r²SCAN run on monoclinic UTi2TeO10 (C2/c) finished: magnetic moment = 0.00 μB per formula unit
r²SCAN run on hexagonal La3ZnAlO7 (P6_3) finished: magnetic moment = 0.00 μB per formula unit